Calculated properties

* V6Cr5Ir (space group Immm): r²SCAN total spin moment per formula unit 1.95 μB
* Au$_2$Ti (space group I4/mmm): r²SCAN (remark: in its own antiferromagnetic order) total spin moment per formula unit 0.00 μB
* CrRh$_3$ (space group Pm$\bar{3}$m): r2SCAN-L (remark: other calculations of this phase find no net moment) total spin moment per formula unit 1.49 μB
* GeMgZn (space group Pnma): r²SCAN total spin moment per formula unit 0.00 μB
* B$_5$CoO$_{10}$Y (space group P2$_1$/c): r2SCAN+U (remark: the magnetic order is undecided) total spin moment per formula unit 3.00 μB
* K$_2$O$_5$PdTe (space group Cmcm): r²SCAN total spin moment per formula unit 0.00 μB
* KAlTe2 (space group C2/c): r2SCAN+rVV10 total spin moment per formula unit 0.00 μB
* CoF$_6$Na$_3$ (space group Fm$\bar{3}$m): PBE+U (remark: another spin order may be lower) total spin moment per formula unit 4.0 μB